Simulation summary

Formula & Symmetry & Theory & Result \\
\hline
Hf$_{2}$AlGe$_{2}$ & C2/m & DFT-r2SCAN & unit cell volume 176.6 Å³; number of atoms in the cell 10 \\
K$_{3}$PrTb$_{2}$Te$_{6}$ & C2/m & r2SCAN+rVV10 & unit cell volume (Z = 2) 859.9 Å³; volume per atom 35.83 Å³ \\
CaMgAgAuCd & C222$_{1}$ & r2SCAN+SOC & unit cell volume (Z = 4) 453.2 Å³ \\
FeCo$_{2}$Ga & P4/mmm & DFT-r2SCAN & unit cell volume (Z = 1) 45.83 Å³ \\
RhNiP & P4/nmm & TM & unit cell volume 70.25 Å³; number of formula units Z 2; volume per atom 11.71 Å³ \\
zinc-blende GaP & F-43m & PET-OMat-S (machine-learned potential) & unit cell volume 166.9 Å³; number of formula units Z 4 \\
AuPbBi & P4/nmm & DFT-r2SCAN & unit cell volume 171.4 Å³; number of atoms in the cell 6; volume per atom 28.56 Å³ \\
YAl & Pm$\bar{3}$m & DFT-r2SCAN & unit cell volume 46.71 Å³; number of atoms in the cell 2 \\
In$_{3}$Al$_{2}$N$_{2}$As$_{3}$ & R3m & SevenNet-l3i5 (machine-learned potential) & unit cell volume (hexagonal axes, Z = 3) 628.3 Å³ \\
Hf$_{3}$ZrNi$_{2}$Ge$_{2}$Si$_{2}$ & Cm & DFT-PBEsol & unit cell volume 314.6 Å³; number of formula units Z 2 \\
Cr3Sb(PO4)6 & P1 & r2SCAN+U & unit cell volume 423.3 Å³; number of formula units Z 1 \\
ZrTiCu & Imma & DFT-r2SCAN & unit cell volume (Z = 4) 206.2 Å³ \\
CsGaO$_{2}$ & C2/c & DFT-r2SCAN & unit cell volume (Z = 4) 345.1 Å³ \\
CuZnAlSe3 & Cm & PET-OMat-S+D3(BJ) (machine-learned potential) & unit cell volume 261.5 Å³; number of atoms in the cell 12 \\
Li$_{3}$Ca$_{3}$In$_{8}$ & Immm & r2SCAN+rVV10 & unit cell volume 680.4 Å³; number of formula units Z 2 \\
TiSi$_{2}$O$_{6}$ & C222 & DFT-r2SCAN & unit cell volume 281.2 Å³; number of formula units Z 2; volume per atom 15.62 Å³ \\